DFT results

crystal & symmetry & method & result \\
\hline
LuAlO3 & Pnma & DFT (PBEsol) & cell volume V 198.5 Å³; number of formula units Z 4 \\
Ba$_2$In$_2$Ga & C2/m & r2SCAN meta-GGA & cell volume (Z = 4) 718.4 Å³ \\
Cu$_5$RhPt$_2$ & P3m1 & MACE-MPA-0 (machine-learned potential) & unit cell volume (Z = 1) 108.0 Å³ \\
Tl$_2$GaAl$_2$N$_5$ & I$\bar{4}$m2 & PET-OMAD-S+D3(BJ) (machine-learned potential) & cell volume V (20 atoms) 256.6 Å³; volume per atom 12.83 Å³ \\